Computed values

scandium gold germanide (ScAuGe) (F-43m)
functional: PET-OMat-S (machine-learned potential)
cell volume: 248.9 Å³
number of atoms in the cell: 12

Cu2BeSiTe4 (Pc)
functional: r²SCAN+rVV10
cell volume: 395.0 Å³
number of atoms in the cell: 16
volume per atom: 24.69 Å³